Computed values

Calculations on SbTe3 (Im-3m) with r2SCAN+rVV10 yield a volume of the conventional unit cell of 250.8 Å³, a number of formula units Z of 2 and a volume per atom of 31.35 Å³.
With r2SCAN, we obtain for La3RuO4N2 (Pc) a unit cell volume (Z = 2) of 300.2 Å³ and a volume per atom of 15.01 Å³.
Calculations on α-AgSO4 (C2/c) with r2SCAN yield a volume of the conventional unit cell (96 atoms) of 1261 Å³ and a volume per atom of 13.14 Å³.
Calculations on KNa2BP2 (C2/m) with r2SCAN+rVV10 yield a volume of the unit cell (Z = 2) of 298.3 Å³.
With PBE0, we obtain for In4NP3 (Cm) a unit cell volume (16 atoms) of 362.9 Å³ and a volume per atom of 22.68 Å³.
With PBEsol, we obtain for ZrPtZn (Cmcm) a unit cell volume of 204.2 Å³ and a number of atoms in the cell of 12.
With PBEsol, we obtain for MoTaW4 (Cmmm) a volume of the unit cell of 190.7 Å³ and a number of atoms in the cell of 12.
Calculations on Ag3VSe4 (P-43m) with SCAN+rVV10 yield a unit cell volume of 221.3 Å³ and a number of formula units Z of 1.
With r2SCAN, we obtain for CdGa4As4S (R3m) a volume of the unit cell (hexagonal axes) of 696.3 Å³ and a number of formula units Z of 3.
With SOGGA, we obtain for Pd7Ga (Fm-3m) a cell volume of 456.3 Å³ and a number of atoms in the cell of 32.
With MACE-MPA-0+D3(BJ) (machine-learned potential), we obtain for ordered Hg0.6Cd0.4S (R3m) a cell volume V (hexagonal axes) of 773.8 Å³ and a number of atoms in the cell of 30.
With PBEsol, we obtain for Cu8Sn (I4/mmm) a cell volume V of 223.6 Å³, a number of formula units Z of 2 and a volume per atom of 12.42 Å³.
Calculations on HfSi3C4 (R3m) with GFN1-xTB (tight binding) yield a volume of the unit cell (hexagonal axes, 24 atoms) of 300.2 Å³.
Calculations on Co4Ni5 (I4/mmm) with SevenNet-0 (machine-learned potential) yield a cell volume V of 196.0 Å³ and a number of formula units Z of 2.
With r2SCAN, we obtain for magnesium antimonide (Mg3Sb2) (P-3m1) a unit cell volume of 130.9 Å³ and a number of atoms in the cell of 5.
Calculations on Cs2NbVN4 (F-43m) with PBE yield a cell volume of 648.6 Å³ and a number of atoms in the cell of 32.